SrCuIn$_{5}$ (C2/c) was studied in r²SCAN, where its cell volume (112 atoms) equals 2869 Å³.
Within PBEsol, Pd$_{2}$AuTl (P4$_{2}$/mmc) is found to have a unit cell volume (Z = 4) of 269.9 Å³.